First-principles data

1. Th3B2N3(111) surface (space group Cmmm): r2SCAN+rVV10 surface energy 1.68 J/m2
2. Ag5GaAl2 (space group Pbam): r²SCAN unscreened plasma energy of free electrons 7.12 eV, least unscreened plasma energy over polarisations 6.68 eV, lowest plasmon 9.67 eV, plasmonic quality −ε1/ε2 at 633 nm 0.99, sunlight absorbed by an opaque piece 22 %, daylight through a 10 nm film 22 %
3. Sc3NiGa3Si2 (space group P-62m): HSE06 theoretical band gap 0.00 eV
4. MnWO3 (space group R-3): HSE06 sizes of the largest moments within atomic spheres (Mn) 4.11 μB, sizes of the largest moments within atomic spheres (W) 0.89 μB
5. La2Ir2In (space group Immm): r²SCAN mean Bader charge (La) 1.43 e, mean Bader charge (Ir) -1.44 e, mean Bader charge (In) 0.02 e
6. Y2RhSi3 (space group Fmmm): r²SCAN wavelength (dip in reflectance) 500 nm, reflectance (dip in reflectance) 42 %
7. Hf2Nb3Ru (space group P6_3/mmc): r²SCAN nearest neighbours (Nb–Ru) 2.68 Å, nearest neighbours (Hf–Nb) 3.09 Å
8. lutetium nickelate (LuNiO3) (space group Imma), (010) surface plane, top layer O, then Ni: r²SCAN work function 6.45 eV
9. NH4Be2(BO3)F2 (space group R3), holes: HSE06+SOC Seebeck coefficient at 300 K (doping 1e+18 per cm³) 721 μV/K, Seebeck coefficient at 300 K (doping 1e+19 per cm³) 523 μV/K, Seebeck coefficient at 300 K (doping 1e+20 per cm³) 325 μV/K, Seebeck coefficient at 300 K (doping 1e+21 per cm³) 134 μV/K
10. erbium aluminate (ErAlO3) (space group Pnma): HSE06 (remark: 4f levels left out) theoretical band gap 7.77 eV
11. MgSnBi2 (space group P4/mmm): r²SCAN energy of formation 0.09 eV/atom
12. ScTaO4 (space group C2/c), electrons: HSE06+SOC Seebeck coefficient at 900 K (doping 1e+18 per cm³) -779 μV/K, Seebeck coefficient at 900 K (doping 1e+19 per cm³) -581 μV/K, Seebeck coefficient at 900 K (doping 1e+20 per cm³) -384 μV/K, Seebeck coefficient at 900 K (doping 1e+21 per cm³) -196 μV/K
13. Co3Ga2Sn2 (space group Immm), double counting: fixed, bands: pbesol, kelvin: 300: PBEsol+DMFT at 300 K with a fixed double counting, paramagnetic paramagnet's gap by DMFT 0.0 eV, mass enhancement by DMFT 1.59, electronic heat capacity coefficient γ by DMFT, per formula unit 22.8 mJ/(mol K²), paramagnet's largest lasting local moment along one axis by DMFT 0.19 μB, largest instantaneous local moment along one axis by DMFT 1.37 μB
14. Sc3Co2Ru (space group P4/mmm): r²SCAN interband ε2 (0.5 eV) 24, interband ε2 (0.75 eV) 38, interband ε2 (1 eV) 40, interband ε2 (1.25 eV) 29, interband ε2 (1.5 eV) 19, interband ε2 (2 eV) 15
15. NaLiHfO3 (space group C2/c): r²SCAN theoretical band gap 5.06 eV
16. Rb2O(110) (Fm-3m) on a ScVO4(101) (I4_1/amd) substrate: r2SCAN+rVV10 work of separation 2.00 J/m², shortest distance across 1.89 Å, interface dipole -1.81 eV